Computed values

With r2SCAN meta-GGA, we obtain for La3Rh2Au2Ge4 in Immm a field gradient Vzz (Rh) of -4.31 ×10²¹ V/m² and a field gradient's asymmetry (Rh) of 0.08.
Calculations on Ca2Ag5Zn4 in Immm with r2SCAN meta-GGA yield a field gradient Vzz (Ca) of 1.89 ×10²¹ V/m², a field gradient's asymmetry (Ca) of 0.36, a quadrupole coupling size (Ca) of 1.87 MHz, a highest NQR line (Ca) of 0.394 MHz, a field gradient Vzz (Zn) of -4.07 ×10²¹ V/m² and a field gradient's asymmetry (Zn) of 0.10.
With r2SCAN+rVV10, we obtain for LaSc5Sb6 in C2/m a field gradient Vzz (La) of 0.51 ×10²¹ V/m², a field gradient's asymmetry (La) of 0.76, a quadrupole coupling size (La) of 2.55 MHz and a highest NQR line (La) of 0.513 MHz.
Calculations on LaAgO2 in P63/mmc with r2SCAN meta-GGA yield a field gradient Vzz (O) of 7.11 ×10²¹ V/m², a field gradient's asymmetry (O) of 0.00, a quadrupole coupling size (O) of 4.40 MHz and a highest NQR line (O) of 1.32 MHz.